Within r²SCAN, GaAl3O6 in R-3 is found to have an electronic part of the relative permittivity (εel) of 3.28, an ionic permittivity of 7.64, a RI of 1.81, a linear birefringence of 0.013, a reflectance R (hν < Eg) of 0.083 and an αe of 9.04 Å³ per formula unit.

Within r2SCAN+rVV10, GdCd4O(BO3)3 in Cm is found to have a ΔHf of -2.27 eV atom⁻¹.

Within r²SCAN, Mg5PdPb in P4/mmm is found to have a zz component of the Pb electric-field-gradient tensor in its principal axis system of -8.24 ×10²¹ V/m² and an electric field gradient asymmetry η at the lead nucleus of 0.00.

Within r²SCAN, MnNi9Ge2 in P4/mmm is found to have a mean Mn Bader volume of 10.0 Å3, a mean Ni Bader volume of 10.9 Å3 and a mean Ge Bader volume of 12.4 Å3.

FrAg2F7 in C2/c was studied in r²SCAN, where its zz component of the Fr electric-field-gradient tensor in its principal axis system equals -5.85 ×10²¹ V/m², its electric field gradient asymmetry η at the francium nucleus equals 0.75, its zz component of the Ag electric-field-gradient tensor in its principal axis system equals -24.4 ×10²¹ V/m² and its electric field gradient asymmetry η at the silver nucleus equals 0.05.

Within MACE-MPA-0 (machine-learned potential), Sc2IrAgAl4 in Amm2 (biaxial ε∥ = -1.5%, (010) plane) is found to have an E(ε) − E(0) of 4.282 meV per atom and a ⟨σ∥⟩ (tension positive) of -2.691 GPa.

HfTiAl in P6_3/mmc was studied in r²SCAN, where its G equals 77.6 GPa, its E-modulus equals 191 GPa, its Poisson's ratio (μ) equals 0.23, its density equals 7.75 g/cm³, its bulk modulus equals 119 GPa and its elastic anisotropy index Aᵁ equals 0.08.

BaFe2O4 in P6_322 was studied in r2SCAN+U shifted to the HSE06 gap, where its n(0) equals 1.93, its electronic part of the relative permittivity (εel) equals 3.71, its real part of the complex refractive index at 589 nm equals 1.98, its long-wavelength birefringence equals 0.020, its 589 nm birefringence equals 0.024 and its Abbe number equals 22.